Calculated properties

Crystal & Symmetry & Method & Result \\
\hline
vanadyl trifluoride & P21/c & HSE & calculated layer band gap 5.49 eV \\
MgV2Cl6 & C2/m & r²SCAN+U+rVV10 & calculated layer band gap 3.37 eV; calculated layer least direct gap 3.39 eV \\
CdSe6Br2 & C2/m & HSE & calculated layer band gap 2.18 eV \\